Computed values

At the r2SCAN meta-GGA level, La2GeMoO8 (No. 82) shows a static permittivity of 16.4.
At the DFT (PBEsol) level, ordered Cd0.2Hg0.4Zn0.4S (No. 160) (remark: without LO-TO splitting) shows a top optical phonon of 332 cm⁻¹.
At the HSE06 with spin–orbit coupling level, WCoB (No. 62) shows a undoped Seebeck coefficient (c, 300 K) of 7 μV/K, a undoped Seebeck coefficient (c, 600 K) of 13 μV/K and a undoped Seebeck coefficient (c, 900 K) of 20 μV/K.
At the r2SCAN with spin–orbit coupling level, electrons in the conduction band of 2H delafossite CuGaO2 shows a highest power factor over relaxation time (300 K) of 2.9 ×10¹⁰ W/(m K² s) and a highest power factor over relaxation time (600 K) of 8.7 ×10¹⁰ W/(m K² s).
At the r2SCAN+rVV10 level, La4BiTe3 (No. 166) shows a colour CIELAB (L*) of 57, a colour CIELAB (a*) of 1, a colour CIELAB (b*) of -1 and a colour CIELAB (C*) of 2.
According to HLE16, NaFeSe2O8 (No. 12) has a largest spin moment on one atom of 4.037 μB.
At the r2SCAN+rVV10 level, a WN(10-10)/Co2FeAl(100) stack shows a work of separation of 3.10 J/m², a shortest distance across of 1.84 Å and a contact potential of 0.82 eV.
According to r2SCAN meta-GGA, TlCoHfS3 (No. 11) (remark: With all its spins parallel, the crystal lies 30 meV per spin above this order in r2SCAN, which is far less than in the model. So its spins don't follow the model, and none of these values can be relied on) has a Curie Weiss temperature of -333 K.
At the r2SCAN+rVV10 level, K2TbErTe4 (P2/m) shows a hole mass (along a) of 0.37 m_e, a hole mass (along b) of 0.37 m_e and a hole mass (normal to the ab plane) of 2.2 m_e.
At the r2SCAN meta-GGA level, MgTiON (No. 123) shows a density of 4.44 g/cm³, an energy above competing phases of 204 meV/atom, a cohesive energy of 5.76 eV/atom and a states at Fermi level of 0.34 per eV per atom.
At the DFT (PBEsol) level, KTiCl3 (No. 194) shows an energy of formation of -1.72 eV per atom.
At the r2SCAN meta-GGA level, ordered Hf0.5Zr0.5V2 (No. 22) shows a mean Bader charge (Hf) of 0.88 e, a mean Bader charge (Zr) of 1.03 e and a mean Bader charge (V) of -0.48 e.
According to r2SCAN+rVV10, a tetragonal BaZn2As2(102) slab has a surface energy of 0.70 J/m².
At the r2SCAN meta-GGA level, Ag2ZnGa3 (No. 25) shows a mean Bader charge (Ag) of -0.14 e, a mean Bader charge (Zn) of 0.13 e and a mean Bader charge (Ga) of 0.05 e.
At the r2SCAN with HSE06 band edges level, interstitial Sr in SrAlF5 (P21/c) (remark: further charges may be stable) shows a zero phonon line (hole capture at charge +1) of 8.39 eV, a relaxation energy (hole capture at charge +1) of 1.11 eV, a mean phonon energy (hole capture at charge +1) of 52 meV, a lower bound on the Huang Rhys factor (hole capture at charge +1) of 21.5 and an emission peak if radiative (hole capture at charge +1) of 7.28 eV.
At the r2SCAN meta-GGA level, a CaGe(PO4)2(311) slab (No. 15) (outermost layer O, subsurface a half layer of O and O) shows a filled surface states above valence top of 0.69 eV, an empty surface states below conduction bottom of 0.20 eV and a tensile surface stress averaged over directions of 1.4 N/m.
According to r2SCAN meta-GGA, MgInAlS4 (No. 82) has an electron Frohlich coupling of 0.962, an electron polaron binding of 39 meV, an electron polaron mass of 0.38 m_e and a mean longitudinal polar phonon of 40 meV.
At the r2SCAN meta-GGA level, CaIn3Bi2 (No. 15) shows an energy of formation of -0.28 eV per atom.
According to r2SCAN meta-GGA, Gd2MoO6 (No. 142) has a mean Bader charge (Gd) of 2.19 e, a mean Bader charge (Mo) of 2.77 e and a mean Bader charge (O) of -1.19 e.
According to r2SCAN+rVV10, YAgSnTe3 (No. 11) has a mean electron mass of 0.37 electron masses.
At the r2SCAN meta-GGA level, NiPd3 (No. 194) shows a states at the Fermi level per eV per atom of its element (Ni 3d) of 0.63 and a states at the Fermi level per eV per atom of its element (Pd 4d) of 0.80.
According to r2SCAN meta-GGA, Rh2BiSb (P21/c) (remark: metallic, and in good metals electrons carry most of the heat) has a bulk over shear modulus of 2.81, a longitudinal sound speed of 4.20 km/s, a transverse sound speed of 2.06 km/s, a mean sound speed of 2.32 km/s, a Debye temperature of 254 K and a minimum lattice thermal conductivity of 0.63 W/(m K).
At the DFT-LDA level, CoNiCu (P4/nmm) (remark: doubtful: it includes the strain energy of another functional's geometry) shows an energy of formation of 0.03 eV per atom.
According to r2SCAN meta-GGA, Nb2Fe3Ru (No. 166) has a mean Bader basin volume (Nb) of 14.9 Å³, a mean Bader basin volume (Fe) of 12.5 Å³ and a mean Bader basin volume (Ru) of 17.8 Å³.